Task: estimate the r2SCAN meta-GGA result for La2CI2 (R-3m).
Answer: total spin moment 0.00 μB/formula unit

Q: What does r2SCAN meta-GGA give for Al2ZrO5 (Pbam)?
A: The total spin moment is 0.00 μB/formula unit.

Q: What does r2SCAN meta-GGA give for ThCo2As2 (P4/nmm) (remark: other calculations of this phase find no net moment)?
A: The total spin moment is 0.67 μB/formula unit.

Task: estimate the r²SCAN+rVV10 result for Cs2LiAuCl6 (I4/mmm).
Answer: total spin moment 0.00 μB/formula unit

Task: estimate the r²SCAN+rVV10 result for antifluorite K2IrCl6.
Answer: total spin moment 1.00 μB/formula unit

Q: What does r²SCAN+rVV10 give for LuAlB4 (Cmmm)?
A: The total spin moment is 0.00 μB/formula unit.

Q: What does r²SCANh give for MgCd3S4 (P-43m)?
A: The total spin moment is 0.00 μB/formula unit.

Q: What does HSE06+D3 give for CaCdIn(OH)S3 (R3m)?
A: The total spin moment is 0.00 μB/formula unit.